We ran DFT-PBEsol on the (11-20) face of Co4 Ir3 Rh1 (space group R3m) (t_film = 6.6 Å) and found that its E_vac − E_F is 4.7 eV.
When the (0001) face of Au5 Sb1 Sn4 (space group R-3m) is calculated with DFT (r2SCAN), the E_vac − E_F is 4.6 eV.
We ran DFT (r2SCAN) on the (001) face of Ba4 Ca1 Mg1 (space group P4/mmm) (terminated by Ba over Mg) and found that its E_vac − E_F is 2.5 eV.
When the (100) surface of Mg10Ir19B16 (space group I-43m) (ending in half a plane of B over Mg) is calculated with DFT (r2SCAN), the E_vac − E_F is 4.5 eV.
When the (101) face of Si1 Ti2 (space group I4/mcm) is calculated with DFT-PBEsol, the E_vac − E_F is 3.7 eV.
We ran DFT (r2SCAN) on the (102) surface of Ta3Ru8Al5 (space group I4/mmm) and found that its E_vac − E_F is 4.7 eV.
We ran DFT (r2SCAN) on the (100) face of Gd3 Ir1 (space group Pnma) (terminated by 2 Gd over Ir) and found that its E_vac − E_F is 2.9 eV.
When the (110) face of α-Ta3P is calculated with DFT (r2SCAN), the E_vac − E_F is 3.5 eV.